compound & symmetry & system & method & result \\
\hline
Ga$_2$Al$_4$P$_3$Sb$_3$ & P$\bar{4}$m2 & - & PET-MAD-S 1.6+D3(BJ) (machine-learned potential) & lowest optical phonon at the zone centre (negative if imaginary) 50.09 cm⁻¹; mean lattice thermal conductivity at 300 K 24.88 W/(m K); lattice thermal conductivity across the c axis at 300 K 29.29 W/(m K); lattice thermal conductivity along the c axis at 300 K 16.07 W/(m K); mean lattice thermal conductivity at 300 K with a single isotope of each element 25.50 W/(m K) \\
Y$_4$Sb$_2$S$_3$ & P$\bar{3}$m1 & on the lattice of Bi4Sb2S3 & HSE06+D3(BJ) & lowest optical phonon at the zone centre (negative if imaginary) 37.49 cm⁻¹ \\
CdZn6S7 & R3m & +1.8% shear strain between [11-20] and [0001] & PET-OMat-S (machine-learned potential) & lowest optical phonon at the zone centre (negative if imaginary) 32.25 cm⁻¹ \\
NaSr2LiCl6 & R3 & - & DFT-PBEsol & lowest optical phonon at the zone centre (negative if imaginary) 75.94 cm⁻¹; mean electronic relative permittivity 2.769; long-wavelength refractive index (mean over directions) 1.664; birefringence (extraordinary less ordinary index) -0.009 \\
BaSnS$_3$ & C2/m & - & PET-OMAD-S (machine-learned potential) & lowest optical phonon at the zone centre (negative if imaginary) 49.65 cm⁻¹ \\
RbAg$_2$AuS$_2$ & C2/m & -0.8% biaxial strain in the (010) plane & DFT-r2SCAN & lowest optical phonon at the zone centre (negative if imaginary) 49.11 cm⁻¹; mean electronic relative permittivity 4.970; long-wavelength refractive index (mean over directions) 2.229 \\
MnFe7 & Fm-3m & - & DFT-HSE06 & lowest optical phonon at the zone centre (negative if imaginary) 108.9 cm⁻¹ \\
MoIr8 & I4/mmm & - & SevenNet-0 (machine-learned potential) & lowest optical phonon at the zone centre (negative if imaginary) 55.02 cm⁻¹ \\
calcium monotelluride & Pmmn & - & DFT-PBEsol & lowest optical phonon at the zone centre (negative if imaginary) 16.71 cm⁻¹ \\
KAlF$_2$Cl$_2$ & P4/mmm & - & DFT-PBEsol & lowest optical phonon at the zone centre (negative if imaginary) 104.7 cm⁻¹ \\
BeCd$_2$Se$_2$Te & P3m1 & - & DFT-r2SCAN & lowest optical phonon at the zone centre (negative if imaginary) 31.16 cm⁻¹ \\
KMgPCl6 & P312 & - & DFT-r2SCAN & lowest optical phonon at the zone centre (negative if imaginary) 38.73 cm⁻¹; mean electronic relative permittivity 3.102; long-wavelength refractive index (mean over directions) 1.761; birefringence (extraordinary less ordinary index) -0.166 \\
RbNa$_2$P & Pmmn & - & DFT-r2SCAN & lowest optical phonon at the zone centre (negative if imaginary) 51.51 cm⁻¹ \\
As$_3$PTe$_6$ & Pm & - & r2SCAN+D3(BJ) & lowest optical phonon at the zone centre (negative if imaginary) 42.79 cm⁻¹ \\
rhenium nitride tetrachloride & I4 & at 6 GPa & r2SCAN+rVV10 & lowest optical phonon at the zone centre (negative if imaginary) 146.7 cm⁻¹ \\
CdZn$_2$S$_2$Se & C222 & +1% biaxial strain in the (001) plane & DFT-PBEsol & lowest optical phonon at the zone centre (negative if imaginary) 30.30 cm⁻¹ \\
As$_2$Sb$_2$S$_3$Se$_3$ & R3m & - & HSE06+D3(BJ) & lowest optical phonon at the zone centre (negative if imaginary) -53.63 cm⁻¹ \\
CoPd$_7$ & Fm$\bar{3}$m & - & SevenNet-0 (machine-learned potential) & lowest optical phonon at the zone centre (negative if imaginary) 46.85 cm⁻¹ \\
Ca$_2$Mg$_3$Pd$_2$ & C2/m & +2% biaxial strain in the (001) plane, other dimensions held & DFT-r2SCAN & lowest optical phonon at the zone centre (negative if imaginary) 73.21 cm⁻¹ \\
ZnHfO$_3$ & R3c & - & r2SCAN+D3(BJ) & lowest optical phonon at the zone centre (negative if imaginary) 86.27 cm⁻¹; mean electronic relative permittivity 4.378; long-wavelength refractive index (mean over directions) 2.092; birefringence (extraordinary less ordinary index) -0.032 \\
Pb$_5$S$_2$Se$_2$Te & R3m & -1% uniaxial strain along [0001] & DFT-PBEsol & lowest optical phonon at the zone centre (negative if imaginary) 31.17 cm⁻¹ \\
In$_2$Al$_3$As$_2$Sb$_3$ & R3m & on the lattice of In2Ga3As2Sb3 & DFT-r2SCAN & lowest optical phonon at the zone centre (negative if imaginary) 32.41 cm⁻¹ \\
TaTiW2 & Fm-3m & - & SevenNet-0 (machine-learned potential) & lowest optical phonon at the zone centre (negative if imaginary) 37.69 cm⁻¹ \\
Na$_2$MgHgF$_6$ & R3 & - & DFT-r2SCAN & lowest optical phonon at the zone centre (negative if imaginary) 104.6 cm⁻¹; mean electronic relative permittivity 2.213; long-wavelength refractive index (mean over directions) 1.488; birefringence (extraordinary less ordinary index) -0.005 \\